* CoAgZn2 in P4/mmm, tetragonal: r²SCAN spectral extent of optical hyperbolicity 0.00 eV, average imaginary part of the interband relative permittivity (800–2500 nm) 25
* CdZnSe2 in Pmn21, Al on Zn's site: r²SCAN+rVV10 with HSE06 band edges (+/0) charge transition level above the VBM 1.83 eV, donor ionization energy (+/0) 0.02 eV
* La4CoZn3 in P4/mmm, tetragonal: r²SCAN bulk modulus B_0 50 GPa
* SrSn2S3 in P-3m1: PET-MAD-S 1.6 (machine-learned potential) polycrystalline shear modulus in the Voigt-Reuss-Hill approximation 30.80 GPa, Young's modulus (Voigt–Reuss–Hill average) 77.62 GPa, second-order elastic constant C11 92.29 GPa, second-order elastic constant C12 30.13 GPa, second-order elastic constant C13 39.17 GPa, second-order elastic constant C33 83.45 GPa
* Ca8Bi4H2O in I4/mmm, tetragonal: HSE06 with spin-orbit coupling calculated band gap 0.78 eV
* Fe3C(011) grown on MgAs4(100): r²SCAN+rVV10 (remark: this method failed a lab check: work of separation) W_sep 1.47 J m⁻²
* K3PdF6 in P21/c: r²SCAN opposite-spin valence band edge below the VBM 1.21 eV, opposite-spin conduction band edge above the CBM 0.54 eV
* quadruple perovskite EuCu3Mn4O12: r²SCAN+U Bader volume averaged over Eu sites 13.3 Å3, Bader volume averaged over Cu sites 9.3 Å3, Bader volume averaged over Mn sites 6.7 Å3, Bader volume averaged over O sites 10.3 Å3
* Ti4VPd in C2/m, monoclinic: r²SCAN ΔE_f -0.24 eV/atom
* O3-NaScO2 in R-3m, rhombohedral, T/K = 300: r²SCAN intragrain lattice thermal conductivity along a for a grain size of 100 nm 12 W m⁻¹ K⁻¹, single-grain lattice thermal conductivity κ_l (b axis, 100 nm grain) 12 W m⁻¹ K⁻¹, c-axis lattice thermal conductivity of a single 100 nm grain 4.6 W m⁻¹ K⁻¹
* CaLuS2 in P4/mmm, tetragonal, in the CaLaS2 lattice: r²SCAN density of states within about 0.2 eV of the Fermi energy 0.327 states/eV per atom, average band velocity magnitude at E_F 7.110 10⁵ m/s
* Mn2TiF8 in C2/m: r²SCAN+U modulus of elasticity in shear 25.6 GPa, Young's modulus of elasticity 68.3 GPa, Poisson's ratio ν 0.33, mass density 3.87 g/cm^3, bulk modulus (K) 54.8 GPa, A^U 3.6
* La3AcCu2O8 in P4mm, tetragonal: r²SCAN+U calculated band gap 0.54 eV
* C10H9NO6 in P-1: HSE06 calculated band gap 4.22 eV
* La2Mg16Al in R3m, rhombohedral: r²SCAN R(450 nm) 70 %, R(550 nm) 72 %, R(633 nm) 76 %, R(650 nm) 76 %
* CaTiF5(001) in C2/c, monoclinic, top layer a half-occupied layer of CaF, then F: r²SCAN+U occupied surface-state energy relative to the VBM 0.61 eV, average surface stress (f_xx + f_yy)/2 (positive in tension) -0.5 N/m